DFT results

TiRuO4 (Cc) by r2SCAN+U -> cell volume V 506.9 Å³, number of formula units Z 8, volume per atom 10.56 Å³
BaPtSi3 (I4mm) by DFT (r2SCAN) -> unit cell volume 197.3 Å³, number of formula units Z 2, volume per atom 19.73 Å³
CoIn5 (I4/mcm) by DFT (r2SCAN) -> unit cell volume 530.9 Å³, number of atoms in the cell 24
LiAg2AuBr6 (P1) by r2SCAN+rVV10 -> unit cell volume 266.1 Å³, number of atoms in the cell 10